Simulation summary

Compound, Space group, System, Functional, Remark, Electron band mass [m_0]
In5GaP6, P31m, -, PBEsol, -, 0.06
Al4 B1 Ga1 P6, "Cm, no. 8", +2% uniaxial strain along [010], PBEsol, -, 0.39
Ba1 Ra1 S6 Sr4, "C2/m, no. 12", -, OFR2, doubtful, 0.45
Cs2 S4 Tb1 Y1, "P-3m1, no. 164", -, r²SCAN+rVV10, -, 0.50
Cd1 Co1 F6, "R-3, no. 148", -, r²SCAN+U, -, 33.00
ordered InBr0.5Cl0.5, "Pmmm, no. 47", 3 + 3 superlattice, LDA, doubtful, 0.25
Br2 P1 Rh1, "P3m1, no. 156", -, r²SCAN+rVV10, -, 0.52
Co3 Cr3 O16 Sb2, "P1, no. 1", -, r²SCAN+U, -, 7.40